Within r2SCAN, fluoride garnet Na1.5Li1.5InF6 is found to have a principal component of the electric field gradient at the fluorine site of 6.68 ×10²¹ V/m² and a quadrupole asymmetry parameter for fluorine of 0.13.
Ca2 Ge2 Ni1 Rh1 (#115) was studied in r2SCAN, where its principal component of the electric field gradient at the calcium site equals 0.24 ×10²¹ V/m², its quadrupole asymmetry parameter for calcium equals 0.03, its magnitude of the Ca quadrupole coupling constant equals 0.239 MHz, its highest Ca NQR frequency equals 0.051 MHz, its principal component of the electric field gradient at the nickel site equals -2.96 ×10²¹ V/m² and its quadrupole asymmetry parameter for nickel equals 0.00.
Within r2SCAN, Ba1 Hg1 O2 (#166) is found to have a principal component of the electric field gradient at the barium site of 10.8 ×10²¹ V/m², a quadrupole asymmetry parameter for barium of 0.00, a magnitude of the Ba quadrupole coupling constant of 61.6 MHz, a highest Ba NQR frequency of 30.8 MHz, a principal component of the electric field gradient at the oxygen site of 13.5 ×10²¹ V/m² and a quadrupole asymmetry parameter for oxygen of 0.00.
Co8 Fe4 Ga1 Ge3 (#166) was studied in r2SCAN, where its principal component of the electric field gradient at the gallium site equals 0.42 ×10²¹ V/m², its quadrupole asymmetry parameter for gallium equals 0.00, its magnitude of the Ga quadrupole coupling constant equals 1.74 MHz and its highest Ga NQR frequency equals 0.870 MHz.
Within r2SCAN, Co3 Si1 Y2 (#194) is found to have a principal component of the electric field gradient at the silicon site of 1.44 ×10²¹ V/m² and a quadrupole asymmetry parameter for silicon of 0.00.
Within r2SCAN, Pd12 Ti3 Zn1 (#123) is found to have a principal component of the electric field gradient at the zinc site of 0.84 ×10²¹ V/m², a quadrupole asymmetry parameter for zinc of 0.00, a magnitude of the Zn quadrupole coupling constant of 2.49 MHz and a highest Zn NQR frequency of 0.746 MHz.
Ga1 Ge2 Ni2 (#59) was studied in r2SCAN, where its principal component of the electric field gradient at the gallium site equals 4.70 ×10²¹ V/m², its quadrupole asymmetry parameter for gallium equals 0.52, its magnitude of the Ga quadrupole coupling constant equals 19.4 MHz and its highest Ga NQR frequency equals 10.1 MHz.
Within r2SCAN, Co1 Ga3 Sc3 Si2 (#189) is found to have a principal component of the electric field gradient at the scandium site of 1.05 ×10²¹ V/m², a quadrupole asymmetry parameter for scandium of 0.46, a magnitude of the Sc quadrupole coupling constant of 5.57 MHz, a highest Sc NQR frequency of 1.17 MHz, a principal component of the electric field gradient at the cobalt site of 4.28 ×10²¹ V/m² and a quadrupole asymmetry parameter for cobalt of 0.00.
Ba6HfO8 (Fm-3m) was studied in r2SCAN, where its principal component of the electric field gradient at the barium site equals 19.2 ×10²¹ V/m², its quadrupole asymmetry parameter for barium equals 0.66, its magnitude of the Ba quadrupole coupling constant equals 109 MHz, its highest Ba NQR frequency equals 58.6 MHz and its principal component of the electric field gradient at the hafnium site equals 0.00 ×10²¹ V/m².
Within r2SCAN, HfCoCuAl (P-3m1) is found to have a principal component of the electric field gradient at the hafnium site of -11.0 ×10²¹ V/m², a quadrupole asymmetry parameter for hafnium of 0.08, a magnitude of the Hf quadrupole coupling constant of 895 MHz, a highest Hf NQR frequency of 192 MHz, a principal component of the electric field gradient at the cobalt site of -3.66 ×10²¹ V/m² and a quadrupole asymmetry parameter for cobalt of 0.25.
Within r2SCAN, CaRhCuGe2 (I-4m2) is found to have a principal component of the electric field gradient at the calcium site of -0.60 ×10²¹ V/m², a quadrupole asymmetry parameter for calcium of 0.00, a magnitude of the Ca quadrupole coupling constant of 0.592 MHz, a highest Ca NQR frequency of 0.127 MHz, a principal component of the electric field gradient at the rhodium site of -3.13 ×10²¹ V/m² and a quadrupole asymmetry parameter for rhodium of 0.00.
Bi1 La1 Se1 (#129) was studied in r2SCAN+rVV10, where its principal component of the electric field gradient at the lanthanum site equals -1.33 ×10²¹ V/m², its quadrupole asymmetry parameter for lanthanum equals 0.00, its magnitude of the La quadrupole coupling constant equals 6.62 MHz, its highest La NQR frequency equals 1.42 MHz, its principal component of the electric field gradient at the bismuth site equals -92.0 ×10²¹ V/m² and its quadrupole asymmetry parameter for bismuth equals 0.00.